Simulation summary

- Ni2NbAl (P6_3/mmc): r2SCAN conventional cell volume (Z = 2) 107.3 Å³
- alpha-B2O3 (P3_121): r2SCAN conventional cell volume (15 atoms) 137.2 Å³
- LiO (P-62m): rSCAN conventional cell volume 95.56 Å³, number of atoms in the cell 12, volume per atom 7.964 Å³
- α′-CoFe: r2SCAN+rVV10 conventional cell volume (2 atoms) 22.59 Å³, volume per atom 11.30 Å³